* CsAu3Se2 in P-3m1: MACE-MPA-0 (machine-learned potential) volume of the unit cell (Z = 1) 203.7 Å³, volume per atom 33.95 Å³